Computed values

- orthorhombic Sc$_{5}$Co$_{2}$In$_{4}$ (space group Pbam, No. 55): r2SCAN volume of the conventional unit cell 430.4 Å³, number of atoms in the cell 22
- CaCdSe2 (space group R-3m): r²SCAN+rVV10 volume of the conventional unit cell (hexagonal axes) 290.5 Å³, number of atoms in the cell 12, volume per atom 24.21 Å³
- trigonal WSeTe (space group P$\bar{3}$m1, No. 164): PBE+D3(BJ) volume of the conventional unit cell (6 atoms) 131.4 Å³
- Cd2GePbP4 (space group I-4): SevenNet-0 (machine-learned potential) volume of the conventional unit cell (16 atoms) 415.0 Å³
- Ti3RhPt2 (space group P4/mmm): PBEsol volume of the conventional unit cell 88.77 Å³, number of formula units Z 1
- Cu2Al2Te2SeS (space group P1): r2SCAN volume of the conventional unit cell (8 atoms) 187.2 Å³
- rhombohedral ordered KCl$_{0.5}$Br$_{0.5}$ (space group R$\bar{3}$m, No. 166): r²SCAN+rVV10 volume of the conventional unit cell (hexagonal axes) 391.1 Å³, number of atoms in the cell 12
- Ca5Mg3 (space group I4/mcm): r2SCAN volume of the conventional unit cell (32 atoms) 1135 Å³, volume per atom 35.46 Å³